Calculated properties

r2SCAN with spin–orbit coupling run on Ca2HfS4 (Cmmm), electrons finished: peak thermoelectric power factor per relaxation time at 300 K = 9.1 ×10¹⁰ W/(m K² s), peak thermoelectric power factor per relaxation time at 600 K = 28 ×10¹⁰ W/(m K² s), peak thermoelectric power factor per relaxation time at 900 K = 47 ×10¹⁰ W/(m K² s)